wurtzite magnesium telluride(10-10) slab, 8.0 Å thick film / LDA / surface electron affinity: 3.86 eV